| formula | space group | theory | result | measured |
|---|---|---|---|---|
| GaBaSi | P-6m2 | DFT (r2SCAN) | energy above the hull (EAH) 0.0 meV atom⁻¹; E_coh 3.74 eV per atom; DOS at the Fermi level 0.40 per eV per atom; Sommerfeld parameter γ from the bare DOS at E_F 2.82 mJ/(mol K²); ρ 4.87 g/cm3 | - |
| TiZrY | Pmmn | DFT (r2SCAN) | energy above the hull (EAH) 137 meV atom⁻¹; E_coh 4.69 eV per atom; DOS at the Fermi level 0.34 per eV per atom; Sommerfeld parameter γ from the bare DOS at E_F 2.40 mJ/(mol K²); ρ 5.23 g/cm3 | - |
| Ti4GaSiN2 | P-6m2 | DFT (r2SCAN) | energy above the hull (EAH) 45 meV atom⁻¹; E_coh 5.79 eV per atom; DOS at the Fermi level 0.47 per eV per atom; Sommerfeld parameter γ from the bare DOS at E_F 8.96 mJ/(mol K²); ρ 5.23 g/cm3 | - |
| Ni2IrZn | Cm | DFT (r2SCAN) | energy above the hull (EAH) 36 meV atom⁻¹; E_coh 4.58 eV per atom; DOS at the Fermi level 0.76 per eV per atom; Sommerfeld parameter γ from the bare DOS at E_F 7.16 mJ/(mol K²); ρ 12.83 g/cm3; SOC-corrected formation energy -0.110 eV per atom | - |
| PrKTe2 | R-3m | r²SCAN+rVV10 | vibrational entropy S_vib at T = 50 K 32.0 J/(mol K); vibrational entropy S_vib at T = 100 K 80.8 J/(mol K); vibrational entropy S_vib at T = 200 K 143.6 J/(mol K); vibrational entropy S_vib at T = 298 K 182.4 J/(mol K); vibrational entropy S_vib at T = 600 K 251.2 J/(mol K); vibrational entropy S_vib at T = 1000 K 302.0 J/(mol K) | - |
| NbWMoCo5 | Amm2 | PBEsol+DMFT | Sommerfeld coefficient 34.792 mJ/(mol K²) | - |
| Sn4Au3AgCa2 | P-4m2 | DFT (r2SCAN) | energy above the hull (EAH) 53 meV atom⁻¹; E_coh 3.49 eV per atom; DOS at the Fermi level 0.35 per eV per atom; Sommerfeld parameter γ from the bare DOS at E_F 8.3 mJ/(mol K²); ρ 8.61 g/cm3; SOC-corrected formation energy -0.468 eV per atom | - |
| BaGeTeO6 | P-6c2 | DFT (r2SCAN) | vibrational entropy S_vib at T = 50 K 14.4 J/(mol K); vibrational entropy S_vib at T = 100 K 46.8 J/(mol K); vibrational entropy S_vib at T = 200 K 113.4 J/(mol K); vibrational entropy S_vib at T = 298 K 171.0 J/(mol K); vibrational entropy S_vib at T = 600 K 302.4 J/(mol K); vibrational entropy S_vib at T = 1000 K 411.3 J/(mol K) | - |
| MgCo2O4 | Fd-3m | r²SCAN+U | vibrational entropy S_vib at T = 50 K 2.1 J/(mol K); vibrational entropy S_vib at T = 100 K 11.2 J/(mol K); vibrational entropy S_vib at T = 200 K 46.2 J/(mol K); vibrational entropy S_vib at T = 298 K 85.4 J/(mol K); vibrational entropy S_vib at T = 600 K 182.7 J/(mol K); vibrational entropy S_vib at T = 1000 K 266.0 J/(mol K) | - |
| PtRh2Ru3 | C2/m | DFT (r2SCAN) | energy above the hull (EAH) 26 meV atom⁻¹; E_coh 5.91 eV per atom; DOS at the Fermi level 1.06 per eV per atom; Sommerfeld parameter γ from the bare DOS at E_F 15.06 mJ/(mol K²); ρ 14.06 g/cm3; SOC-corrected formation energy -0.002 eV per atom | - |
| AlCu4S4 | I-42m | DFT (r2SCAN) | energy above the hull (EAH) 111 meV atom⁻¹; E_coh 3.91 eV per atom; DOS at the Fermi level 0.39 per eV per atom; Sommerfeld parameter γ from the bare DOS at E_F 8.37 mJ/(mol K²); ρ 4.45 g/cm3 | - |
| Mo3Ge | P63/mmc | PBEsol+DMFT | Sommerfeld coefficient 5.980 mJ/(mol K²) | - |
| K3AsSe3 | P213 | r²SCAN+rVV10 | constant-volume heat capacity (Cv, 50 K) 83.3 J/(mol K); constant-volume heat capacity (Cv, 100 K) 134.4 J/(mol K); constant-volume heat capacity (Cv, 200 K) 162.4 J/(mol K); constant-volume heat capacity (Cv, 298 K) 168.7 J/(mol K); constant-volume heat capacity (Cv, 600 K) 172.9 J/(mol K); constant-volume heat capacity (Cv, 1000 K) 174.3 J/(mol K) | - |
| divanadium carbide (V2C) | P-3m1 | DFT (r2SCAN) | electron–phonon mass-enhancement parameter λ 0.18; share of the total EPC constant due to the three lowest-frequency phonon branches 56 %; superconducting T_c 0.00 K; anisotropic T_c 0.00 K; phonon-enhanced Sommerfeld coefficient 2.7 mJ/(K² mol of formula units); N(E_F) for both spins 0.32 per eV per atom | VC0.5 (alloy, orthorhombic, Pbcn): Sommerfeld coefficient 2.27 mJ/(mol K²) |
| dolomite-type barium titanium borate (BaTi(BO3)2) | - | harmonic phonons in HSE06 (as a correction to r²SCAN's) | vibrational entropy at 298 K (HSE06) 177 J/(mol K); HSE06 harmonic constant-volume heat capacity C_V at 298 K 160 J/(mol K); high-to-low edge ratio of the lowest-lying vibrational band gap with the HSE06 hybrid functional (1 for a gapless spectrum) 1.17; highest Γ-point phonon frequency without LO-TO splitting (HSE06) 1251 cm⁻¹; HSE06 imaginary soft-mode frequency (most negative value, 0 if none) 0 cm⁻¹; lowest HSE06 optical phonon frequency at Γ (negative if imaginary) 90 cm⁻¹ | - |
| Al2Pt5Y | I4/mmm | DFT (r2SCAN) | vibrational entropy S_vib at T = 50 K 35.2 J/(mol K); vibrational entropy S_vib at T = 100 K 105.6 J/(mol K); vibrational entropy S_vib at T = 200 K 212.8 J/(mol K); vibrational entropy S_vib at T = 298 K 285.6 J/(mol K); vibrational entropy S_vib at T = 600 K 420.0 J/(mol K); vibrational entropy S_vib at T = 1000 K 520.8 J/(mol K) | - |